crystal, symmetry, case, functional, remark, result, expt.
MgGeO3, C2/m, -, PBEsol, -, "lowest optical phonon frequency at Γ (imaginary shown as negative) 103.4 1/cm; mean electronic dielectric constant ε∞ 3.470; average lattice thermal conductivity at 300 K 20.51 W m-1 K-1; κl,avg (300 K, no isotope scattering) 21.25 W m-1 K-1; orientationally averaged refractive index in the long-wavelength limit 1.863", "MgGeO3 (phase not stated): refractive index 1.755 (at 589 nm, middle principal value)"
PbSnGa2Se2, R3m, -, rVV10, "doubtful: the cells may differ in a second way, such as a distortion that only some of them made, so their differences needn't come from the stated change", lowest optical phonon frequency at Γ (imaginary shown as negative) 18.60 1/cm, -
AgAuMg2, P4/mmm, -, PET-OMAD-S (machine-learned potential), -, lowest optical phonon frequency at Γ (imaginary shown as negative) 50.53 1/cm, -
Mg3HgSeTe3, P3m1, -, r2SCAN, -, lowest optical phonon frequency at Γ (imaginary shown as negative) 22.16 1/cm, -
Al3Ga5TeSe7, P3m1, -, r2SCAN+D3(BJ), -, lowest optical phonon frequency at Γ (imaginary shown as negative) 12.36 1/cm, -
BN, F-43m, -2.4% uniaxial strain along [001], PBEsol, -, "lowest optical phonon frequency at Γ (imaginary shown as negative) 1063 1/cm; average lattice thermal conductivity at 300 K 961.6 W m-1 K-1; lattice contribution to the thermal conductivity normal to the c axis at 300 K 970.9 W m-1 K-1; κL,c(300 K) 942.9 W m-1 K-1; κl,avg (300 K, no isotope scattering) 1996 W m-1 K-1", "unstrained BN (cubic, F-43m): thermal conductivity 6 W/(cm K), or 600 W/(m K) (300 K), thermal conductivity 748 W/(m K) (300 K); unstrained BN (zinc blende, F-43m): thermal conductivity 7.4 W/(cm K) (300 K, highest experimentally achieved)"
LaHBr2, R3m, -, rVV10, -, lowest optical phonon frequency at Γ (imaginary shown as negative) 92.87 1/cm, -
hexagonal vanadium disilicide, -, -, PBEsol, -, lowest optical phonon frequency at Γ (imaginary shown as negative) 156.7 1/cm, -
Y6InBiO2, Fm-3m, +0.5% uniaxial strain along [110], PET-OMAD-S (machine-learned potential), -, lowest optical phonon frequency at Γ (imaginary shown as negative) 82.53 1/cm, -
Ga2ZnSiAs4, I-42m, +1% biaxial strain in the (100) plane, PBEsol, -, lowest optical phonon frequency at Γ (imaginary shown as negative) 73.85 1/cm, -
SnIn3AgAu, Pmm2, at 3 GPa, r2SCAN, -, lowest optical phonon frequency at Γ (imaginary shown as negative) 49.55 1/cm, -
PtTe2, P-3m1, +0.75% shear strain between [1-100] and [11-20], HSE06, -, lowest optical phonon frequency at Γ (imaginary shown as negative) 115.5 1/cm, -
Zr4PdAg3, P4/mmm, -, MACE-MPA-0 (machine-learned potential), -, lowest optical phonon frequency at Γ (imaginary shown as negative) 46.47 1/cm, -
In2Al2P3Sb, Amm2, -, r2SCAN, -, "lowest optical phonon frequency at Γ (imaginary shown as negative) 54.63 1/cm; average lattice thermal conductivity at 300 K 20.32 W m-1 K-1; κl,avg (300 K, no isotope scattering) 20.46 W m-1 K-1", -
orthorhombic CuSrO2, -, +1.2% shear strain between [010] and [001], r2SCAN, -, lowest optical phonon frequency at Γ (imaginary shown as negative) 83.62 1/cm, -
NbLaS4, P2/c, -, r2SCAN, -, lowest optical phonon frequency at Γ (imaginary shown as negative) 70.04 1/cm, -
Ni3Pt, R-3m, +1.5% shear strain between [1-100] and [0001], MEAM (force field), -, lowest optical phonon frequency at Γ (imaginary shown as negative) 82.63 1/cm, -
antiperovskite SnCa3O, -, +0.75% biaxial strain in the (110) plane, PBEsol, -, lowest optical phonon frequency at Γ (imaginary shown as negative) 108.6 1/cm, -
Ca3SrTe2S2, Cmmm, +0.75% biaxial strain in the (001) plane, r2SCAN, -, lowest optical phonon frequency at Γ (imaginary shown as negative) -45.60 1/cm; mean electronic dielectric constant ε∞ 5.143; orientationally averaged refractive index in the long-wavelength limit 2.268, -
GaGeSbSe4, R3m, -, rVV10, -, lowest optical phonon frequency at Γ (imaginary shown as negative) 31.08 1/cm, -
ilmenite-type sodium niobate, -, -, SOGGA11, -, lowest optical phonon frequency at Γ (imaginary shown as negative) 138.4 1/cm; mean electronic dielectric constant ε∞ 3.564; orientationally averaged refractive index in the long-wavelength limit 1.888; Δn (ne − no) -0.432, -
η-Ti3N2, R-3m, at 5 GPa, HSE12, -, lowest optical phonon frequency at Γ (imaginary shown as negative) 176.7 1/cm, -
In4GaSb5, Imm2, -2.4% biaxial strain in the (001) plane, r2SCAN, -, lowest optical phonon frequency at Γ (imaginary shown as negative) 34.91 1/cm, -
wurtzite zinc telluride, P63mc, -2.4% biaxial strain in the (10-10) plane, r2SCAN, -, lowest optical phonon frequency at Γ (imaginary shown as negative) 38.62 1/cm; mean electronic dielectric constant ε∞ 7.649; orientationally averaged refractive index in the long-wavelength limit 2.766, "unstrained ZnTe (F-43m): electronic permittivity 7.28 (300 K); unstrained ZnTe (cubic, point group -43m, F-43m): refractive index 3.06 (single crystal, at 589 nm)"